Calculated properties

Q: What does r²SCAN give for monoclinic Ba2Pd6GeSb in C2/m?
A: The field gradient Vzz (Ba) is 4.66 ×10²¹ V/m², the field gradient's asymmetry (Ba) is 0.59, the quadrupole coupling size (Ba) is 26.6 MHz, the highest NQR line (Ba) is 14.0 MHz, the field gradient Vzz (Ge) is -11.8 ×10²¹ V/m² and the field gradient's asymmetry (Ge) is 0.38.

Q: What does r²SCAN give for orthorhombic La3Cu4Sn2Ge2 in Immm?
A: The field gradient Vzz (Ge) is 7.24 ×10²¹ V/m², the field gradient's asymmetry (Ge) is 0.80, the quadrupole coupling size (Ge) is 34.3 MHz and the highest NQR line (Ge) is 5.41 MHz.

Task: estimate the r²SCAN result for Y3Mg3RhPdCu in P-6.
Answer: field gradient Vzz (Cu) 1.00 ×10²¹ V/m², field gradient's asymmetry (Cu) 0.00, quadrupole coupling size (Cu) 5.32 MHz and highest NQR line (Cu) 2.66 MHz

Q: What does r²SCAN give for trigonal BaAlGeH in P3m1?
A: The field gradient Vzz (H) is 0.51 ×10²¹ V/m², the field gradient's asymmetry (H) is 0.00, the quadrupole coupling size (H) is 0.035 MHz and the highest NQR line (H) is 0.026 MHz.

Task: estimate the r²SCAN result for orthorhombic YBO2Se in Cmc21.
Answer: field gradient Vzz (Se) -2.62 ×10²¹ V/m² and field gradient's asymmetry (Se) 0.57

Q: What does r²SCAN give for orthorhombic LaAuCd2 in Cmcm?
A: The field gradient Vzz (La) is 8.70 ×10²¹ V/m², the quadrupole coupling size (La) is 43.4 MHz, the highest NQR line (La) is 9.28 MHz, the field gradient Vzz (Cd) is -4.28 ×10²¹ V/m² and the field gradient's asymmetry (Cd) is 0.10.

Task: estimate the r²SCAN+U+rVV10 result for monoclinic PbMnO3 in P2/c.
Answer: field gradient Vzz (Pb) -40.0 ×10²¹ V/m² and field gradient's asymmetry (Pb) 0.34

Task: estimate the r²SCAN result for monoclinic Cu2F5 in C2/c.
Answer: field gradient Vzz (Cu) -11.3 ×10²¹ V/m², field gradient's asymmetry (Cu) 0.15, quadrupole coupling size (Cu) 60.0 MHz and highest NQR line (Cu) 30.1 MHz

Q: What does r²SCAN+U give for KMn(HCO2)3 in C2/c?
A: The field gradient Vzz (K) is 2.39 ×10²¹ V/m², the field gradient's asymmetry (K) is 0.23, the quadrupole coupling size (K) is 3.49 MHz, the highest NQR line (K) is 1.76 MHz, the field gradient Vzz (Mn) is 1.50 ×10²¹ V/m² and the field gradient's asymmetry (Mn) is 0.06.

Q: What does r²SCAN give for orthorhombic Sr3Pt4In4 in Immm?
A: The field gradient Vzz (In) is -7.38 ×10²¹ V/m², the field gradient's asymmetry (In) is 0.45, the quadrupole coupling size (In) is 138 MHz and the highest NQR line (In) is 22.6 MHz.

Task: estimate the r²SCAN result for Sr2Pd3In6 in P-62m.
Answer: field gradient Vzz (Sr) -0.79 ×10²¹ V/m², field gradient's asymmetry (Sr) 0.00, quadrupole coupling size (Sr) 5.82 MHz, highest NQR line (Sr) 0.970 MHz, field gradient Vzz (Pd) 4.88 ×10²¹ V/m² and field gradient's asymmetry (Pd) 0.12

Q: What does r²SCAN+rVV10 give for BaAg2GeSeS3 in Cm?
A: The field gradient Vzz (Ag) is 11.4 ×10²¹ V/m², the field gradient's asymmetry (Ag) is 0.04, the field gradient Vzz (Ba) is -2.30 ×10²¹ V/m², the field gradient's asymmetry (Ba) is 0.13, the quadrupole coupling size (Ba) is 13.1 MHz and the highest NQR line (Ba) is 6.57 MHz.